Computed values

Q: What does r²SCAN with spin–orbit coupling give for valence-band holes in CsNa2Be6(BO3)5 [C2, #5] (remark: The holes are so heavy that they may hop rather than move in bands, which the calculation assumes)?
A: The S (300 K, doping 1e+18 cm⁻³) is 743 μV/K, the S (300 K, doping 1e+19 cm⁻³) is 545 μV/K, the S (300 K, doping 1e+20 cm⁻³) is 347 μV/K and the S (300 K, doping 1e+21 cm⁻³) is 157 μV/K.

Task: estimate the HSE06 with spin–orbit coupling result for valence-band holes in Ba2Ca2P2S [I4/mmm, #139].
Answer: S (300 K, doping 1e+18 cm⁻³) 564 μV/K, S (300 K, doping 1e+19 cm⁻³) 366 μV/K and S (300 K, doping 1e+20 cm⁻³) 171 μV/K

Task: estimate the r²SCAN with spin–orbit coupling result for valence-band holes in Ca2Ti2SnO8 (calcium titanium tin oxide) [C2/m, #12].
Answer: S (300 K, doping 1e+18 cm⁻³) 768 μV/K, S (300 K, doping 1e+19 cm⁻³) 570 μV/K, S (300 K, doping 1e+20 cm⁻³) 372 μV/K and S (300 K, doping 1e+21 cm⁻³) 184 μV/K

Q: What does HSE06 with spin–orbit coupling give for electron transport in NaH2AsO4·H2O [P21/m, #11]?
A: The S (300 K, doping 1e+18 cm⁻³) is -412 μV/K, the S (300 K, doping 1e+19 cm⁻³) is -220 μV/K and the S (300 K, doping 1e+20 cm⁻³) is -73 μV/K.

Q: What does r²SCAN with spin–orbit coupling give for valence-band holes in Ga2Se5 (gallium selenide) [I4/m, #87]?
A: The S (300 K, doping 1e+18 cm⁻³) is 670 μV/K, the S (300 K, doping 1e+19 cm⁻³) is 472 μV/K, the S (300 K, doping 1e+20 cm⁻³) is 277 μV/K and the S (300 K, doping 1e+21 cm⁻³) is 95 μV/K.

Task: estimate the HSE06 with spin–orbit coupling result for electron transport in NiRhAs (nickel rhodium arsenide) [P4/nmm, #129].
Answer: S (300 K, doping 1e+18 cm⁻³) -5 μV/K, S (300 K, doping 1e+19 cm⁻³) -5 μV/K, S (300 K, doping 1e+20 cm⁻³) -5 μV/K and S (300 K, doping 1e+21 cm⁻³) -4 μV/K

Task: estimate the HSE06 with spin–orbit coupling result for electrons in RhTeCl [C2/m].
Answer: S (300 K, doping 1e+18 cm⁻³) -580 μV/K, S (300 K, doping 1e+19 cm⁻³) -383 μV/K, S (300 K, doping 1e+20 cm⁻³) -201 μV/K and S (300 K, doping 1e+21 cm⁻³) -79 μV/K

Q: What does r²SCAN with spin–orbit coupling give for electron transport in Nd2O2Se [P-3m1, #164]?
A: The S (300 K, doping 1e+18 cm⁻³) is -492 μV/K, the S (300 K, doping 1e+19 cm⁻³) is -296 μV/K, the S (300 K, doping 1e+20 cm⁻³) is -123 μV/K and the S (300 K, doping 1e+21 cm⁻³) is -31 μV/K.

Task: estimate the r²SCAN with spin–orbit coupling result for electron transport in Ca2Pd(PO4)2 [C2/m, #12].
Answer: S (300 K, doping 1e+18 cm⁻³) -738 μV/K, S (300 K, doping 1e+19 cm⁻³) -540 μV/K, S (300 K, doping 1e+20 cm⁻³) -340 μV/K and S (300 K, doping 1e+21 cm⁻³) -133 μV/K

Task: estimate the HSE06 with spin–orbit coupling result for valence-band holes in Na2HPO4 [P21/c, #14] (remark: The holes are so heavy that they may hop rather than move in bands, which the calculation assumes).
Answer: S (300 K, doping 1e+18 cm⁻³) 799 μV/K, S (300 K, doping 1e+19 cm⁻³) 601 μV/K, S (300 K, doping 1e+20 cm⁻³) 403 μV/K and S (300 K, doping 1e+21 cm⁻³) 206 μV/K

Q: What does r²SCAN with spin–orbit coupling give for valence-band holes in SrBiCuOSe2 [P21/m, #11] (remark: The undoped crystal's own electrons and holes change the coefficient by 10 μV/K or more up to 10¹⁸ per cm³ at 600 K and up to 10¹⁹ at 900 K, and the second set's often at heavier doping and lower temperature too. Those values, of which some even have their sign reversed, hang on the gap, and on giving electrons and holes the same relaxation time. r2SCAN usually makes a gap too narrow. HSE06 gives these bands a gap of 1.40 eV)?
A: The S (300 K, doping 1e+18 cm⁻³) is 635 μV/K, the S (300 K, doping 1e+19 cm⁻³) is 437 μV/K, the S (300 K, doping 1e+20 cm⁻³) is 244 μV/K and the S (300 K, doping 1e+21 cm⁻³) is 88 μV/K.

Task: estimate the r²SCAN with spin–orbit coupling result for valence-band holes in YAlC (yttrium aluminum carbide) [Cmcm, #63] (remark: The undoped crystal's own electrons and holes change the coefficient by 10 μV/K or more up to 10²¹ per cm³ at 300 K, up to 10²¹ at 600 K and up to 10²¹ at 900 K, and the second set's often at heavier doping and lower temperature too. Those values, of which some even have their sign reversed, hang on the overlap, and on giving electrons and holes the same relaxation time. r2SCAN can close a real gap. HSE06 gives these bands no gap).
Answer: S (300 K, doping 1e+18 cm⁻³) -9 μV/K, S (300 K, doping 1e+19 cm⁻³) -9 μV/K, S (300 K, doping 1e+20 cm⁻³) -10 μV/K and S (300 K, doping 1e+21 cm⁻³) -2 μV/K

Q: What does r²SCAN with spin–orbit coupling give for valence-band holes in SrLaI4 (strontium lanthanum iodide) [C2/c, #15] (remark: The undoped crystal's own electrons and holes change the coefficient by 10 μV/K or more up to 10²⁰ per cm³ at 300 K, up to 10²⁰ at 600 K and up to 10²⁰ at 900 K, and the second set's often at heavier doping and lower temperature too. Those values hang on the overlap, and on giving electrons and holes the same relaxation time. r2SCAN can close a real gap)?
A: The S (300 K, doping 1e+19 cm⁻³) is 10 μV/K, the S (300 K, doping 1e+20 cm⁻³) is 39 μV/K and the S (300 K, doping 1e+21 cm⁻³) is 2 μV/K.

Task: estimate the HSE06 with spin–orbit coupling result for valence-band holes in BaLa2MgO5 (barium lanthanum magnesium oxide) [Immm, #71].
Answer: S (300 K, doping 1e+18 cm⁻³) 702 μV/K, S (300 K, doping 1e+19 cm⁻³) 504 μV/K, S (300 K, doping 1e+20 cm⁻³) 311 μV/K and S (300 K, doping 1e+21 cm⁻³) 144 μV/K

Task: estimate the r²SCAN with spin–orbit coupling result for valence-band holes in C10H14CdN4O4 [P-1, #2].
Answer: S (300 K, doping 1e+18 cm⁻³) 713 μV/K, S (300 K, doping 1e+19 cm⁻³) 515 μV/K, S (300 K, doping 1e+20 cm⁻³) 315 μV/K and S (300 K, doping 1e+21 cm⁻³) 102 μV/K

Q: What does r²SCAN with spin–orbit coupling give for electron transport in stannite-type Cu2ZnSiS4?
A: The S (300 K, doping 1e+18 cm⁻³) is -316 μV/K, the S (300 K, doping 1e+19 cm⁻³) is -138 μV/K and the S (300 K, doping 1e+20 cm⁻³) is -44 μV/K.

Q: What does r²SCAN with spin–orbit coupling give for valence-band holes in Ba3In(BO3)3 [R-3, #148] (remark: The holes are so heavy that they may hop rather than move in bands, which the calculation assumes)?
A: The S (300 K, doping 1e+18 cm⁻³) is 798 μV/K, the S (300 K, doping 1e+19 cm⁻³) is 600 μV/K, the S (300 K, doping 1e+20 cm⁻³) is 401 μV/K and the S (300 K, doping 1e+21 cm⁻³) is 203 μV/K.

Q: What does r²SCAN with spin–orbit coupling give for electron transport in CsLiBr2 (cesium lithium bromide) [P4/nmm, #129]?
A: The S (300 K, doping 1e+18 cm⁻³) is -364 μV/K, the S (300 K, doping 1e+19 cm⁻³) is -177 μV/K and the S (300 K, doping 1e+20 cm⁻³) is -51 μV/K.

Task: estimate the r²SCAN with spin–orbit coupling result for electron transport in BaZrTeO6 [P-31c, #163].
Answer: S (300 K, doping 1e+18 cm⁻³) -499 μV/K, S (300 K, doping 1e+19 cm⁻³) -305 μV/K, S (300 K, doping 1e+20 cm⁻³) -141 μV/K and S (300 K, doping 1e+21 cm⁻³) -35 μV/K

Task: estimate the HSE06 with spin–orbit coupling result for electron transport in SrCaMgAsP [Cmc21, #36].
Answer: S (300 K, doping 1e+18 cm⁻³) -396 μV/K, S (300 K, doping 1e+19 cm⁻³) -206 μV/K and S (300 K, doping 1e+20 cm⁻³) -64 μV/K

Q: What does HSE06 with spin–orbit coupling give for holes in AgMg2GaTe4 [I-42m]?
A: The S (300 K, doping 1e+18 cm⁻³) is 466 μV/K, the S (300 K, doping 1e+19 cm⁻³) is 280 μV/K, the S (300 K, doping 1e+20 cm⁻³) is 132 μV/K and the S (300 K, doping 1e+21 cm⁻³) is 40 μV/K.

Q: What does r²SCAN with spin–orbit coupling give for electron transport in Ga2SbS4 [P4/nnc, #126]?
A: The S (300 K, doping 1e+18 cm⁻³) is -667 μV/K, the S (300 K, doping 1e+19 cm⁻³) is -469 μV/K, the S (300 K, doping 1e+20 cm⁻³) is -272 μV/K and the S (300 K, doping 1e+21 cm⁻³) is -82 μV/K.

Q: What does r²SCAN with spin–orbit coupling give for holes in BaPd2P2 [P4/mmm] (remark: The undoped crystal's own electrons and holes change the coefficient by 10 μV/K or more up to 10²¹ per cm³ at 300 K, up to 10²¹ at 600 K and up to 10²¹ at 900 K, and the second set's often at heavier doping and lower temperature too. Those values, of which some even have their sign reversed, hang on the overlap, and on giving electrons and holes the same relaxation time. r2SCAN can close a real gap)?
A: The S (300 K, doping 1e+18 cm⁻³) is -1 μV/K, the S (300 K, doping 1e+19 cm⁻³) is -1 μV/K, the S (300 K, doping 1e+20 cm⁻³) is -1 μV/K and the S (300 K, doping 1e+21 cm⁻³) is -5 μV/K.

Q: What does HSE06 with spin–orbit coupling give for electron transport in In7RhGeO8 [F-43m, #216]?
A: The S (300 K, doping 1e+18 cm⁻³) is -292 μV/K, the S (300 K, doping 1e+19 cm⁻³) is -120 μV/K and the S (300 K, doping 1e+20 cm⁻³) is -32 μV/K.